Simulation summary

MgZnCdS2Se (space group Cc) by PBEsol => cell volume V 554.6 Å³, number of atoms in the cell 24
Sr2CaNBi (space group P4/mmm) by SevenNet-0+D3(BJ) (machine-learned potential) => volume of the unit cell 131.8 Å³, number of atoms in the cell 5
Mg3InGa8 (space group P3m1) by r2SCAN => cell volume V (12 atoms) 229.1 Å³
Zn2TaMoO6 (space group P21/m) by r2SCAN+U => unit-cell volume 218.6 Å³, number of atoms in the cell 20
SnGe3Te4 (space group C2/m) by r2SCAN => cell volume V 448.6 Å³, number of formula units Z 2
Be (space group P63/mmc) by PBE => cell volume V (2 atoms) 15.84 Å³
Al7PAs6 (space group R3) by r2SCAN => unit-cell volume (hexagonal axes) 946.1 Å³, number of atoms in the cell 42, volume per atom 22.53 Å³
Cu3WO5 (space group Pc) by r2SCAN+U => unit cell volume (Z = 2) 239.2 Å³
B2 TaMo by PET-MAD-S 1.6 (machine-learned potential) => unit cell volume (Z = 1) 33.58 Å³
silver thioarsenate (space group I-42m) by HISS => volume of the unit cell (Z = 2) 366.8 Å³, volume per atom 22.93 Å³
NbNi9Zn2 (space group P4/mmm) by PET-OMat-S (machine-learned potential) => conventional cell volume 140.4 Å³, number of formula units Z 1, volume per atom 11.70 Å³
RhPtO4 (space group Cmmm) by SevenNet-0 (machine-learned potential) => unit cell volume (Z = 2) 133.5 Å³
CuAuGe2 (space group Pmn21) by PBEsol => unit cell volume 138.7 Å³, number of formula units Z 2, volume per atom 17.34 Å³
BaSrMo2O6 (space group Fm-3m) by r2SCAN => unit cell volume 520.4 Å³, number of formula units Z 4
Na2InAsI6 (space group R3) by HSE06 => volume of the conventional unit cell (hexagonal axes, Z = 3) 1194 Å³, volume per atom 39.80 Å³
wurtzite magnesium sulphide by MACE-MPA-0 (machine-learned potential) => unit cell volume 92.77 Å³, number of atoms in the cell 4, volume per atom 23.19 Å³